Computed values

According to r²SCAN, Ba3As3P3N8O6 [P1] has a cell volume (Z = 1) of 322.5 Å³ and a volume per atom of 14.02 Å³.
According to BEEF-vdW, AlNd2Ni4Si3 [#115] has a unit cell volume (10 atoms) of 161.4 Å³.